Simulation summary

formula	space group	theory	result	experimental value
orthorhombic RbSrVF$_6$	Imma, orthorhombic	r2SCAN+U	energy above the convex hull 23 meV per atom; ρ 3.74 g/cc	-
monoclinic KLiCN$_2$	P2/c, monoclinic	r2SCAN	energy above the convex hull 49 meV per atom; cohesive energy 4.56 eV per atom; ρ 2.08 g/cc	-
triclinic PbOsF$_6$	P-1, triclinic	r2SCAN	energy above the convex hull 76 meV per atom; cohesive energy 4.16 eV per atom; ρ 6.73 g/cc; formation energy with SOC -2.099 eV per atom	-
monoclinic C$_4$H$_9$Cl$_3$Sn	P2$_1$/m, monoclinic	r2SCAN+rVV10	energy above the convex hull 38 meV per atom; cohesive energy 3.90 eV per atom; ρ 2.16 g/cc; formation energy with SOC -0.413 eV per atom	-
rhombohedral K$_2$PdTe$_3$O$_{12}$	R-3m, rhombohedral	r2SCAN	energy above the convex hull 0.0 meV per atom; cohesive energy 3.77 eV per atom; ρ 4.94 g/cc; formation energy with SOC -1.169 eV per atom	-
Tl2PbRuF8	P2/m	r2SCAN	energy above the convex hull 82 meV per atom; cohesive energy 3.80 eV per atom; ρ 6.78 g/cc; formation energy with SOC -2.046 eV per atom	-
rhombohedral MnS$_2$ (manganese disulfide)	R-3m, rhombohedral	r2SCAN+rVV10	energy above the convex hull 0.0 meV per atom; cohesive energy 4.00 eV per atom; ρ 3.57 g/cc	MnS2 (hauerite, Pa-3): density = 3.46 g/cm³ (from specific gravity)
La6Ga11TaO28	C2	r2SCAN	energy above the convex hull 2 meV per atom; cohesive energy 5.84 eV per atom; ρ 6.13 g/cc; formation energy with SOC -2.750 eV per atom	La3Ta0.5Ga5.5O14 (alloy, langasite type, P321): density = 6.12 g/cm³ (single crystal, 298 K)
orthorhombic Sc(SeH)Se	Pmn2$_1$, orthorhombic	r2SCAN+rVV10	energy above the convex hull 17 meV per atom; cohesive energy 4.21 eV per atom; ρ 4.02 g/cc	-
triclinic BaCuHg$_2$F$_8$	P-1, triclinic	r2SCAN+U	energy above the convex hull 64 meV per atom; ρ 6.83 g/cc; formation energy with SOC -2.275 eV per atom	-
monoclinic Rb$_2$YAcS$_4$	P2/m, monoclinic	r2SCAN+rVV10	energy above the convex hull 26 meV per atom; cohesive energy 4.93 eV per atom; ρ 4.29 g/cc; formation energy with SOC -2.156 eV per atom	-
tetragonal Rb$_2$NaSnOF$_5$	I4mm, tetragonal	r2SCAN	energy above the convex hull 53 meV per atom; cohesive energy 4.06 eV per atom; ρ 4.31 g/cc; formation energy with SOC -2.753 eV per atom	-
orthorhombic RaBeCl$_4$	Pnna, orthorhombic	r2SCAN+rVV10	energy above the convex hull 0.0 meV per atom; cohesive energy 4.15 eV per atom; ρ 3.82 g/cc; formation energy with SOC -2.343 eV per atom	-
tetragonal CaCuF$_4$	I4$_1$/a, tetragonal	r2SCAN	energy above the convex hull 77 meV per atom; cohesive energy 4.56 eV per atom; ρ 3.91 g/cc	-
cubic CaPaF$_6$	Fm-3m, cubic	r2SCAN	energy above the convex hull 46 meV per atom; cohesive energy 5.85 eV per atom; ρ 3.62 g/cc; formation energy with SOC -4.131 eV per atom	-
orthorhombic Ge$_2$N$_3$H	Cmc2$_1$, orthorhombic	r2SCAN	energy above the convex hull 0.0 meV per atom; cohesive energy 4.29 eV per atom; ρ 4.51 g/cc	-
trigonal YSiBO$_5$	P3$_1$21, trigonal	r2SCAN	energy above the convex hull 35 meV per atom; cohesive energy 6.86 eV per atom; ρ 4.13 g/cc	-
tetragonal RaHBr	P4/nmm, tetragonal	r2SCAN+rVV10	energy above the convex hull 0.0 meV per atom; cohesive energy 3.45 eV per atom; ρ 6.26 g/cc; formation energy with SOC -1.613 eV per atom	-
orthorhombic MgBeB$_{14}$	Imma, orthorhombic	r2SCAN	energy above the convex hull 0.0 meV per atom; cohesive energy 5.91 eV per atom; ρ 2.58 g/cc	-
half-Heusler ZrPtSn	-	r2SCAN	energy above the convex hull 0.0 meV per atom; cohesive energy 6.03 eV per atom; ρ 10.37 g/cc; formation energy with SOC -1.149 eV per atom	-
rhombohedral Rb$_2$ZnSnBr$_6$	R-3, rhombohedral	r2SCAN+rVV10	energy above the convex hull 61 meV per atom; cohesive energy 2.90 eV per atom; ρ 4.29 g/cc; formation energy with SOC -1.328 eV per atom	-
monoclinic NaSrVO$_4$	P2$_1$/c, monoclinic	r2SCAN	energy above the convex hull 0.0 meV per atom; cohesive energy 5.54 eV per atom; ρ 3.75 g/cc	-
monoclinic ZnMnF$_5$	P2$_1$/c, monoclinic	r2SCAN+U	energy above the convex hull 34 meV per atom; ρ 4.15 g/cc	-
Hf3N4	Fd-3m	r2SCAN	energy above the convex hull 17 meV per atom; cohesive energy 7.32 eV per atom; ρ 10.63 g/cc; formation energy with SOC -1.854 eV per atom	Hf3N4 (cubic (c-Hf3N4), I-43d): density = 13.06 g/cm³